rhombohedral Ir2ULa in R-3m was studied in PBE, where its density equals 13.42 g/cm^3, its E_hull (compound itself excluded from the hull) equals 33 meV/atom, its cohesive energy (E_coh) equals 6.87 eV/atom and its D(EF) equals 2.10 per eV per atom. cubic Zn6Ni8Ca7Ge8 in Fm-3m was studied in r²SCAN, where its density equals 5.57 g/cm^3, its E_hull (compound itself excluded from the hull) equals 153 meV/atom, its cohesive energy (E_coh) equals 3.53 eV/atom and its D(EF) equals 0.44 per eV per atom. Ti2TcRu in Fm-3m was studied in r²SCAN, where its density equals 8.40 g/cm^3, its E_hull (compound itself excluded from the hull) equals -16 meV/atom, its cohesive energy (E_coh) equals 6.18 eV/atom and its D(EF) equals 0.66 per eV per atom. Within r²SCAN, hexagonal OsV2N in P-6m2 is found to have a density of 11.28 g/cm^3, a cohesive energy (E_coh) of 6.25 eV/atom and a D(EF) of 0.55 per eV per atom. Within r²SCAN, tetragonal TaSr2TlO6 in I4/m is found to have a density of 7.79 g/cm^3, an E_hull (compound itself excluded from the hull) of 20 meV/atom and a cohesive energy (E_coh) of 5.72 eV/atom. monoclinic ordered W0.5Mo0.5O3 in P21 was studied in r2SCAN+rVV10, where its density equals 6.15 g/cm^3, its E_hull (compound itself excluded from the hull) equals 0 meV/atom and its cohesive energy (E_coh) equals 6.15 eV/atom. Within r²SCAN, VMoN2 in P63/mmc is found to have a density of 7.88 g/cm^3, a cohesive energy (E_coh) of 5.90 eV/atom and a D(EF) of 0.271 per eV per atom. Within r²SCAN, double perovskite TbNaCs2Cl6 is found to have a density of 3.53 g/cm^3 and an E_hull (compound itself excluded from the hull) of -26 meV/atom. Li2ZnSi in F-43m was studied in PBE, where its density equals 3.23 g/cm^3, its E_hull (compound itself excluded from the hull) equals 23 meV/atom and its cohesive energy (E_coh) equals 2.49 eV/atom. Within r²SCAN, monoclinic PtRuLa6 in P21/m is found to have a density of 7.36 g/cm^3, an E_hull (compound itself excluded from the hull) of 23 meV/atom, a cohesive energy (E_coh) of 4.92 eV/atom and a D(EF) of 1.02 per eV per atom. When In (face-centred tetragonal, I4/mmm) is measured, the density is 7.3 g/cm³ (293.2 K). Within PBEsol, orthorhombic In in Cmce is found to have a density of 6.739 g/cm^3, a mean nearest-neighbour distance of 2.839 Å, a lattice parameter along the a axis of 5.164 Å, a length of lattice vector b of 8.693 Å, a length of lattice vector c of 5.042 Å and an average distance from the In site to its 7 nearest neighbors of 3.050 Å. cubic ordered Ge0.5Si0.5F4 in P-43m was studied in rev-vdW-DF2, where its density equals 2.55 g/cm^3. When HoP (Fm-3m) is measured, the density is 7.304 g/cm³ (X-ray). B1 HoP was studied in r²SCAN, where its density equals 7.27 g/cm^3, its E_hull (compound itself excluded from the hull) equals -275 meV/atom and its D(EF) equals 0.08 per eV per atom. trigonal CaLiPO4 in P31c was studied in r²SCAN, where its density equals 2.91 g/cm^3, its E_hull (compound itself excluded from the hull) equals 4 meV/atom and its cohesive energy (E_coh) equals 5.55 eV/atom. monoclinic SrS2O7 in C2/c was studied in PBE, where its density equals 2.52 g/cm^3, its E_hull (compound itself excluded from the hull) equals 22 meV/atom and its cohesive energy (E_coh) equals 4.73 eV/atom. Within PBE, Hf2GeO6 in C2/c is found to have a density of 8.69 g/cm^3, an E_hull (compound itself excluded from the hull) of 32 meV/atom and a cohesive energy (E_coh) of 6.73 eV/atom. Within r²SCAN, cubic NiCaH3 in Pm-3m is found to have a density of 3.94 g/cm^3, an E_hull (compound itself excluded from the hull) of -49 meV/atom, a cohesive energy (E_coh) of 3.27 eV/atom and a D(EF) of 0.16 per eV per atom. orthorhombic CuAgLi2O2 in Fmmm was studied in r²SCAN, where its density equals 4.94 g/cm^3 and its cohesive energy (E_coh) equals 3.82 eV/atom. hexagonal Tc3Cs2Ge3 in P-6m2 was studied in r2SCAN+rVV10, where its density equals 5.83 g/cm^3, its E_hull (compound itself excluded from the hull) equals 133 meV/atom, its cohesive energy (E_coh) equals 4.30 eV/atom and its D(EF) equals 0.83 per eV per atom. In the lab, Mg3As2 (phase not stated) shows a density of 3.148 g/cm³ (298 K). Within r2SCAN+rVV10, beta-Mg3As2 in P-3m1 is found to have a density of 3.52 g/cm^3, an E_hull (compound itself excluded from the hull) of 20 meV/atom and a cohesive energy (E_coh) of 3.07 eV/atom. Within PBE, tetragonal KF2 in P4/mmm is found to have a density of 2.14 g/cm^3 and a cohesive energy (E_coh) of 2.92 eV/atom. monoclinic BiNdO4 in C2/c was studied in r²SCAN, where its density equals 8.10 g/cm^3 and its E_hull (compound itself excluded from the hull) equals 10 meV/atom. Within PBE, B2 LuIr in Pm-3m is found to have a density of 16.08 g/cm^3, a cohesive energy (E_coh) of 6.64 eV/atom and a D(EF) of 0.36 per eV per atom. Experimentally, Fe3O4 (cubic, Fd-3m) has a density of 5180 kg/m³ (293 K). Within r2SCAN+U, monoclinic Fe3O4 in C2/m is found to have a density of 5.07 g/cm^3 and an E_hull (compound itself excluded from the hull) of 9 meV/atom.